According to r2SCAN, ZnHgSeTe (R3m) has a conventional cell volume (hexagonal axes) of 347.6 Å³ and a number of formula units Z of 3.

According to r2SCAN, Gd1 Rh2 Zn1 (Fm-3m) has a conventional cell volume of 266.9 Å³ and a number of atoms in the cell of 16.

According to PBEsol, In1 Np2 Pt2 (P4/mbm) has a conventional cell volume of 211.7 Å³ and a number of atoms in the cell of 10.

According to SevenNet-0+D3(BJ) (machine-learned potential), Ba2 O1 P2 Sr2 (I4/mmm) has a conventional cell volume of 388.9 Å³ and a number of atoms in the cell of 14.

At the r2SCAN+rVV10 level, In1 Li1 Se2 (R-3m) shows a conventional cell volume (hexagonal axes, 12 atoms) of 255.6 Å³.

According to PBEsol, CsCuSe (Cmcm) has a conventional cell volume of 477.4 Å³, a number of formula units Z of 4 and a volume per atom of 39.78 Å³.

According to PBEsol, Al1 Ga6 P1 Sb6 (Imm2) has a conventional cell volume (Z = 2) of 761.9 Å³.

According to PET-OMat-S (machine-learned potential), Nb1 P4 Ta3 (Pmm2) has a conventional cell volume of 128.1 Å³ and a number of formula units Z of 1.

At the r2SCAN+rVV10 level, Mg(PO2F2)2·2H2O (P-1) shows a conventional cell volume (17 atoms) of 179.2 Å³ and a volume per atom of 10.54 Å³.

According to PBEsol, As4 Hg1 In4 Se1 (R3m) has a conventional cell volume (hexagonal axes, Z = 3) of 852.2 Å³.

According to PET-MAD-S 1.6 (machine-learned potential), Ag4 As3 Ba2 Ca2 P1 (Cm) has a conventional cell volume of 588.1 Å³ and a number of formula units Z of 2.

According to PBEsol, ordered BeHg0.5Zn0.5Se2 (Cm) has a conventional cell volume of 335.1 Å³ and a number of atoms in the cell of 16.

At the r2SCAN+rVV10 level, As2 Be1 K4 (R-3m) shows a conventional cell volume (hexagonal axes) of 705.8 Å³, a number of formula units Z of 3 and a volume per atom of 33.61 Å³.

According to HSE06, As1 Pd1 Sr1 (Cmcm) has a conventional cell volume of 285.3 Å³, a number of formula units Z of 4 and a volume per atom of 23.77 Å³.

According to r2SCAN+rVV10, Cu1 K1 Te3 Zr1 (Cmcm) has a conventional cell volume of 692.9 Å³ and a number of atoms in the cell of 24.

According to r2SCAN, Co1 Si2 (P6/mmm) has a conventional cell volume (Z = 1) of 36.30 Å³.

According to HSE12s, LuTi3N4 (P63/mmc) has a conventional cell volume of 161.2 Å³, a number of formula units Z of 2 and a volume per atom of 10.07 Å³.

According to PET-OMat-S (machine-learned potential), Hf1 N3 Zr2 (P-3m1) has a conventional cell volume (Z = 2) of 144.1 Å³.

According to r2SCAN, Au5 Mg2 (C2/c) has a conventional cell volume (Z = 4) of 488.3 Å³.

At the r2SCAN level, Al1 Cu2 Ga1 Pd2 Zr2 (P-4m2) shows a conventional cell volume of 126.0 Å³, a number of formula units Z of 1 and a volume per atom of 15.75 Å³.

According to MS-PBEl, GaAl4N2As3 (I-4m2) has a conventional cell volume of 342.3 Å³, a number of atoms in the cell of 20 and a volume per atom of 17.11 Å³.

At the BLYP level, WC-type MoP shows a conventional cell volume (Z = 1) of 30.86 Å³ and a volume per atom of 15.43 Å³.

At the HSE06 level, O6 Ra1 Sr1 Ti2 (I4mm) shows a conventional cell volume (Z = 2) of 257.2 Å³.

At the MACE-MPA-0 (machine-learned potential) level, Te3 Ti1 (P4/mmm) shows a conventional cell volume (4 atoms) of 113.5 Å³.

According to PET-MAD-S 1.6 (machine-learned potential), Ge1 Mg1 Sb2 Zn1 (P-6m2) has a conventional cell volume (10 atoms) of 264.6 Å³.

At the PBEsol level, As1 Ca2 N1 Zn1 (P21/m) shows a conventional cell volume (Z = 2) of 190.9 Å³.

According to r2SCAN+rVV10, Bi4 Rh3 (C2/m) has a conventional cell volume (Z = 2) of 308.8 Å³.

At the MACE-MPA-0 (machine-learned potential) level, Rh1 Sr2 Zn1 (R3m) shows a conventional cell volume (hexagonal axes) of 395.3 Å³ and a number of formula units Z of 3.

At the r2SCAN level, Mg4 Rh2 Sr1 (P42/mnm) shows a conventional cell volume (Z = 2) of 292.7 Å³.

According to r2SCAN+rVV10, Ba2N (R-3m) has a conventional cell volume (hexagonal axes, Z = 3) of 312.2 Å³.

At the r2SCAN level, Rh3 Sc1 (I4/mmm) shows a conventional cell volume of 237.3 Å³ and a number of atoms in the cell of 16.

At the r2SCAN+rVV10 level, Au1 C1 Cl1 O1 (Cmcm) shows a conventional cell volume of 325.1 Å³ and a number of formula units Z of 4.